G₀W₀@HSE06 with spin-orbit coupling gives tantalum selenide (TaSe) (#166) a margin of the class by G0W0 of 0.02 eV.